DFT results

compound & symmetry & method & result \\
\hline
D019 WIr$_3$ & - & r²SCAN & root-mean-square Fermi velocity 5.10 10⁵ m/s; plasma frequency along a 4.84 eV; plasma frequency along b 4.84 eV; plasma frequency along c 5.26 eV \\
BiGe4Te5 & Immm & r²SCAN & root-mean-square Fermi velocity 7.02 10⁵ m/s \\